Calculated properties

[r2SCAN] Sr3Mg2Cu4 (space group C2/m): resistivity times mean free path along worst axis = 36.1 ×10⁻¹⁶ Ω m²
[r2SCAN] delta-Cr (100), top layer 3 Cr, then Cr and, on the other side, top layer Cr, then 3 Cr: mean surface energy = 3.67 J/m², mean tensile surface stress averaged over directions = 3.3 N/m; vs expt.: Cr (bcc, Im-3m): mean surface energy = 2.2 J/m²
[r2SCAN] FeRhPd2Pt2 (space group Pmc21): states at the Fermi level per eV per atom of its element (Fe 3d) = 0.44, states at the Fermi level per eV per atom of its element (Rh 4d) = 1.09, states at the Fermi level per eV per atom of its element (Pd 4d) = 0.64, states at the Fermi level per eV per atom of its element (Pt 5d) = 0.69
[r2SCAN] Cu₄Zr₃Si₂ (space group P6̄2m): mean interband ε2 from 800 to 2500 nm = 28
[PBEsol] Al₃Ga₅Sb₄As₄ (space group Amm2), -1.5% uniaxial strain along [100]: lowest optical phonon at the zone centre (negative if imaginary) = 46.15 cm⁻¹
[DD-r2SCANH] Al₂InLi₃Te₆ (space group I4̄): theoretical smallest direct gap = 3.203 eV
[r2SCAN+U] SnGaMnO₅ (space group Pnnm): density = 4.77 g/cm³, energy above competing phases = 168 meV/atom
[r2SCAN] OsLa₂NaO₆ (space group P2₁/c), at 600 K: frequency below which heat is carried (50%) = 46 cm-1, frequency below which heat is carried (90%) = 126 cm-1
[HSEsol] Ca₅Te₄S (space group I4̄m2) (remark: without LO-TO splitting): highest zone-center phonon frequency = 316 cm-1
[r2SCAN] Al₂AgMgBa (space group Imm2): permittivity at 633 nm (ε1) = -1.4, permittivity at 633 nm (ε2) = 23
[PBEsol] zinc-blende MgSe (space group F-43m), -3% biaxial strain in the (001) plane: theoretical band gap = 2.52 eV; vs expt.: unstrained MgSe (zinc blende, F-43m): band gap = 4.05 eV (300 K)
[r2SCAN] ZnNa₂SiO₄ (space group Pna2₁): formation energy = -2.34 eV/atom
[r2SCAN+U] VRbP₂O₇ (space group P2₁/c): Curie temperature = 7.0 K, mean field temperature = 10 K, Curie Weiss temperature = 10 K, magnon bandwidth = 4.8 meV, spin wave stiffness = 11 meV Å², exchange stiffness = 0.06 pJ/m
[PBEsol] MgGa2Se4 (space group P-42m): volume = 25.0 Å³/atom
[r2SCAN+rVV10 with HSE06 band edges] wurtzite CdSe, selenium self-interstitial, in the growth that favours it most: formation energy with Fermi level in mid gap = 1.45 eV
[PBEsol] ZrO₂ (space group Pnma): mean electron effective mass = 0.74 m_e